Simulation summary

1. GdBiCuO4 in I4mm, #107: r2SCAN+U+rVV10 mean Bader basin volume (Gd) 13.7 Å³, mean Bader basin volume (Bi) 18.0 Å³, mean Bader basin volume (Cu) 11.7 Å³, mean Bader basin volume (O) 12.5 Å³